Simulation summary

Task: estimate the r²SCAN+U result for CaLaCrTiO6 in Pc.
Answer: volume of the conventional unit cell 230.6 Å³ and number of formula units Z 2

Task: estimate the r²SCAN+SOC result for Ti6RuTeSe in P-62c.
Answer: unit-cell volume (Z = 2) 305.5 Å³ and volume per atom 16.97 Å³

Q: What does DFT (PBEsol) give for Mg3Cu3P4 in P-43m?
A: The unit cell volume (10 atoms) is 173.8 Å³.

Task: estimate the r2SCAN meta-GGA result for Mo3Rh5 in Amm2.
Answer: unit cell volume 227.9 Å³ and number of atoms in the cell 16

Task: estimate the DFT (PBEsol) result for Sr2Zn in I4/mmm.
Answer: volume of the conventional unit cell 211.6 Å³, number of formula units Z 2 and volume per atom 35.27 Å³

Q: What does SevenNet-l3i5 (machine-learned potential) give for Cs2AgInBr6 (caesium silver indium bromide) in P4/mmm?
A: The volume of the conventional unit cell (10 atoms) is 361.3 Å³.

Task: estimate the PET-OMat-S (machine-learned potential) result for TaCrP in P-62m.
Answer: cell volume (Z = 3) 119.2 Å³

Task: estimate the HSE06+D3 result for ordered In0.5Ga0.5Te in P3m1.
Answer: cell volume V (8 atoms) 270.6 Å³ and volume per atom 33.83 Å³